Computed values

FeNi$_{2}$Rh [I4/mmm]; r²SCAN + spin-orbit coupling; Ni orbital moment for magnetization along the c axis 0.049 μ_B; μ$_{orb}$ of Ni (spins ∥ a) 0.041 μ_B
Hf2Mn [Fd-3m]; r²SCAN + spin-orbit coupling; Mn orbital moment for magnetization along the c axis -0.045 μ_B; μ$_{orb}$ of Mn (spins ∥ a) -0.046 μ_B
TiFeRhPt [I-4m2]; r²SCAN + spin-orbit coupling; Ti orbital moment for magnetization along the c axis -0.003 μ_B; Pt orbital moment for magnetization along the c axis 0.033 μ_B
Fe$_{3}$PdP$_{4}$ [Pm]; r²SCAN + spin-orbit coupling; Pd orbital moment for magnetization along the b axis 0.003 μ_B
Ni$_{2}$WSe$_{4}$ [I-42m]; r²SCAN + spin-orbit coupling; Ni orbital moment for magnetization along the c axis 0.065 μ_B; W orbital moment for magnetization along the c axis -0.006 μ_B; μ$_{orb}$ of Ni (spins ∥ a) 0.048 μ_B; μ$_{orb}$ of W (spins ∥ a) -0.010 μ_B
Ta$_{2}$MnFe$_{3}$ [R-3m]; r²SCAN + spin-orbit coupling; Fe orbital moment for magnetization along the c axis 0.045 μ_B; μ$_{orb}$ of Fe (spins ∥ a) 0.058 μ_B
CrIrF$_{6}$ [R-3]; r²SCAN + spin-orbit coupling; Cr orbital moment for magnetization along the c axis -0.004 μ_B; Ir orbital moment for magnetization along the c axis 0.007 μ_B; μ$_{orb}$ of Cr (spins ∥ a) -0.004 μ_B; μ$_{orb}$ of Ir (spins ∥ a) 0.002 μ_B
Co$_{6}$NiAs$_{4}$ [P-6m2]; r²SCAN + spin-orbit coupling; μ$_{orb}$ of Ni (spins ∥ a) 0.048 μ_B
SrVRuAs$_{2}$ [I-4m2]; r²SCAN + spin-orbit coupling; V orbital moment for magnetization along the b axis -0.018 μ_B
Co$_{3}$S$_{8}$ [R-3]; r²SCAN + spin-orbit coupling; μ$_{orb}$ of Co (spins ∥ a) 0.011 μ_B
ScTiIrO$_{6}$ [P-31c]; r²SCAN + spin-orbit coupling; Ti orbital moment for magnetization along the c axis 0.013 μ_B; Ir orbital moment for magnetization along the c axis 0.214 μ_B; μ$_{orb}$ of Ti (spins ∥ [1 −1 0]) 0.024 μ_B; μ$_{orb}$ of Ir (spins ∥ [1 −1 0]) 0.229 μ_B
Nb$_{5}$W$_{4}$Fe [P4/mmm]; r²SCAN + spin-orbit coupling; Fe orbital moment for magnetization along the c axis 0.072 μ_B; μ$_{orb}$ of Fe (spins ∥ a) 0.070 μ_B
Ti$_{3}$CoAl$_{3}$Si$_{2}$ [P-62m]; r²SCAN + spin-orbit coupling; Ti orbital moment for magnetization along the c axis -0.003 μ_B; μ$_{orb}$ of Ti (spins ∥ a) -0.003 μ_B; μ$_{orb}$ of Co (spins ∥ a) 0.029 μ_B
FePdCu [C2/m]; r²SCAN + spin-orbit coupling; Cu orbital moment for magnetization along the b axis 0.005 μ_B
YNi$_{4}$Cd [F-43m]; r²SCAN + spin-orbit coupling; μ$_{orb}$ of Ni (spins ∥ a) 0.015 μ_B
Zr$_{2}$CrIr$_{2}$CuAl$_{2}$ [P-4m2]; r²SCAN + spin-orbit coupling; Cu orbital moment for magnetization along the c axis 0.004 μ_B; μ$_{orb}$ of Cu (spins ∥ a) 0.005 μ_B